| Formula | Space group | Functional | High-frequency dielectric constant (HSE06) |
|---|---|---|---|
| Na2SrAl4Si4O16 | Iba2 | HSE06, on the structure from r2SCAN | 2.40 |
| monoclinic BiNbO4 | C2/c | HSE06, on the structure from r2SCAN+rVV10 | 5.78 |